compound & symmetry & theory & remark & energy of formation [eV per atom] \\
\hline
BeZn₃N₂O & No. 123 & AM05 & doubtful: it includes the strain energy of another functional's geometry & -0.32 \\